Crystal	Symmetry	Method	Result
SrNb4O6	P4/mmm	DFT (r2SCAN)	distance to the convex hull 12 meV atom⁻¹; cohesive energy of the solid 6.69 eV/atom; total density of states (TDOS) at EF 0.21 per eV per atom; Sommerfeld parameter γ from the bare DOS at EF 5.6 mJ/(mol K²); theoretical density 6.52 g/cm^3
Pt₂HfO₆	Pnnm	r2SCAN, quasi-harmonic to first order, at constant pressure, with the electrons' part, if any	heat capacity at constant pressure at 300 K (r2SCAN) 163.8 J/(mol K)
SrInGa₂	Pnma	DFT (r2SCAN)	distance to the convex hull 30 meV atom⁻¹; cohesive energy of the solid 2.97 eV/atom; total density of states (TDOS) at EF 0.32 per eV per atom; Sommerfeld parameter γ from the bare DOS at EF 2.96 mJ/(mol K²); theoretical density 5.69 g/cm^3
CrTi3S8	R-3m	r2SCAN+rVV10	distance to the convex hull 56 meV atom⁻¹; cohesive energy of the solid 4.90 eV/atom; total density of states (TDOS) at EF 0.32 per eV per atom; Sommerfeld parameter γ from the bare DOS at EF 9.0 mJ/(mol K²); theoretical density 3.23 g/cm^3